First-principles data

c-Zr3N4 ((110) plane strained biaxially by +1%) was studied in GAM, where its lowest optical phonon at the zone centre (negative if imaginary) equals 102.6 cm⁻¹.
The (010) surface of La5Gd3O12 [P1] (ending in GdO2 over La2O, from the bulk band edges) was studied in HSE06, where its surface electron affinity equals -0.03 eV.
Within PBEsol, L21 Ni2HfGa is found to have a formation energy of -0.59 eV/atom.
PaBr3Cl [#63] was studied in r²SCAN+rVV10 shifted to the HSE06 gap, where its refractive index at 589 nm (along a) equals 1.98, its refractive index at 589 nm (along b) equals 1.79 and its refractive index at 589 nm (along c) equals 1.86.
Within HSE06, CeAm2O6 [#164] is found to have a computed least direct gap of 1.80 eV.
Within r²SCAN+rVV10, Na3Er2BiTe6 [#12] is found to have an electron effective mass of 0.81 m_e.
Pr2Sn2O7 [Fd-3m] was studied in r2SCAN, where its electron Frohlich coupling equals 1.60, its electron polaron binding equals 100 meV, its electron polaron mass equals 0.46 m_e, its hole Frohlich coupling equals 3.51, its hole polaron binding equals 226 meV and its hole polaron mass equals 4.5 m_e.
Mn3ScO6 [#2] was studied in r2SCAN, where its bulk modulus equals 167 GPa.
B2 SrS (external pressure of 4.5 GPa) was studied in r2SCAN, where its electron effective mass equals 0.35 m_e.
Within HSE06 + SOC, ScNbS4 [#12] is found to have a undoped Seebeck coefficient with scattering by density of states (300 K) of -436 μV/K, a undoped Seebeck coefficient with scattering by density of states (600 K) of -190 μV/K and a undoped Seebeck coefficient with scattering by density of states (900 K) of -112 μV/K.
Within LDA, SnSi5 [#119] (external pressure of 3 GPa) is found to have a volume of 21.0 Å³/atom.
Within r2SCAN, Y_Mg in akimotoite (MgSiO3) [#148] (substituted fraction x = 1/8) is found to have a substitution energy of 3.54 eV.
Within r²SCAN+rVV10, Y5SnBi4 [I4/m] is found to have an elastic constant (C11) of 127 GPa, an elastic constant (C12) of 34.6 GPa, an elastic constant (C13) of 18.7 GPa, an elastic constant (C33) of 144 GPa, an elastic constant (C44) of 16.8 GPa and an elastic constant (C66) of 33.5 GPa.
LaNiAl4 [#63] was studied in r2SCAN, where its states at the Fermi level per eV per atom of its element (La 5d) equals 0.47, its states at the Fermi level per eV per atom of its element (La 4f) equals 0.090, its states at the Fermi level per eV per atom of its element (Ni 3d) equals 0.27 and its states at the Fermi level per eV per atom of its element (Al 3p) equals 0.23.
VFe3Mn2Ge2N2 [#42] was studied in PBEsol (remark: doubtful), where its mean distance from V to its 2 nearest neighbours equals 1.955 Å.
C7H8O3S [#19] was studied in r²SCAN+rVV10, where its electrons per atom (filled shells, S 3p) equals 3.8 and its band centre from the valence band top (filled shells, S 3p) equals -3.63 eV.
AlAsTe [#29] (at a temperature of 300 K) was studied in r2SCAN, where its lattice thermal conductivity (a) equals 5.7 W/(m K), its lattice thermal conductivity (b) equals 4.5 W/(m K) and its lattice thermal conductivity (c) equals 5.9 W/(m K).
Within r2SCAN, Ag14InSb [#38] is found to have a mean Bader charge (Ag) of -0.03 e, a mean Bader charge (In) of 0.41 e and a mean Bader charge (Sb) of -0.04 e.
Dy(SeO3)Cl [#62] was studied in r2SCAN (remark: 4f levels left out), where its energy above hull equals 0.0 meV/atom and its density equals 4.86 g/cm³.
CaPd6Ag6 [#71] was studied in r2SCAN, where its resistivity times mean free path along worst axis equals 18.8 ×10⁻¹⁶ Ω m².
LiTiRhSi [F-43m] was studied in PET-OMAD-S (machine-learned potential), where its shear modulus (Hill average) equals 72.47 GPa, its Young's modulus (Hill average) equals 187.8 GPa, its elastic constant C11 equals 203.8 GPa, its elastic constant C12 equals 127.9 GPa, its elastic constant C44 equals 111.5 GPa and its Poisson's ratio (Hill average) equals 0.296.
Within r2SCAN, PdPt2Al2 [#127] is found to have an interband ε2 (3 eV) of 11 and an interband ε2 (5 eV) of 6.8.
Ir(111) deposited on rutile-structured MgF2(100) was studied in r²SCAN+rVV10, where its spacing equals 2.87 Å.
Within HSE12s, ZrPtSi(10-10) [#186] (14.6-Å-thick slab) (remark: doubtful: it includes the strain energy of another functional's geometry) is found to have a surface energy of 2.31 J/m2.
Within r²SCAN+rVV10 shifted to the HSE06 gap, Rb2SnI2Br2 [I4/mmm] is found to have a computed onset above band gap of 0.00 eV, an onset of direct absorption at 10 per μm of 2.35 eV, a direct absorption at 589 nm of 9.3 per μm and an efficiency of an ideal solar cell 0.5 μm thick by direct absorption of 32.7 %.
Within r²SCAN + SOC, holes in AsP3 [Cm] (remark: The undoped crystal's own electrons and holes change the coefficient by 10 μV/K or more up to 10¹⁹ per cm³ at 300 K, up to 10²⁰ at 600 K and up to 10²⁰ at 900 K, and the second set's often at heavier doping and lower temperature too. Those values, of which some even have their sign reversed, hang on the gap, and on giving electrons and holes the same relaxation time. r2SCAN usually makes a gap too narrow. HSE06 gives these bands a gap of 0.55 eV) is found to have a Seebeck coefficient at 900 K (doping 1e+18 per cm³) of -104 μV/K, a Seebeck coefficient at 900 K (doping 1e+19 per cm³) of -85 μV/K, a Seebeck coefficient at 900 K (doping 1e+20 per cm³) of 79 μV/K and a Seebeck coefficient at 900 K (doping 1e+21 per cm³) of 72 μV/K.
Within r²SCAN+rVV10, BaYMnTe4 [P21/m] is found to have an energy above hull of 75 meV/atom, a cohesive energy of 4.19 eV/atom and a density of 5.78 g/cm³.
Mg_i in MgSn2O5 [#63] (at the allowed chemical potentials that minimize its formation energy) was studied in r²SCAN with HSE06 band edges (remark: further charges may be stable), where its formation energy with Fermi level in mid gap equals -1.55 eV.
Within r2SCAN, VWMo [#107] is found to have a mean Bader basin volume (V) of 10.5 Å³, a mean Bader basin volume (W) of 17.8 Å³ and a mean Bader basin volume (Mo) of 16.2 Å³.
Within r2SCAN, LaTaO4 [#13] is found to have a shear modulus of 63.0 GPa, a Young's modulus of 165 GPa, a Poisson ratio of 0.31, a density of 7.69 g/cm³, a hydrostatic bulk modulus of 142 GPa and a universal anisotropy index of 0.36.
Pd3Cu2Au3 [#47] was studied in r2SCAN, where its states at the Fermi level equals 0.36 per eV per atom.
Within r²SCAN+U, CuCo2(PO4)2 [#2] is found to have a largest spin moment within a sphere of 2.59 μB.